r2SCAN+rVV10 gives Zn3Bi (Pm-3m) a net magnetic moment of 0.00 μB per formula unit.
DFT-r2SCAN gives Hf3V8Mn (P-4m2) a net magnetic moment of 3.42 μB per formula unit.
DFT-r2SCAN gives Gd3BiO6 (R-3) a net magnetic moment of 0.00 μB per formula unit.
r2SCAN+rVV10 gives TlBaMg2VO4(PO4)2 (P-3) a net magnetic moment of 0.00 μB per formula unit.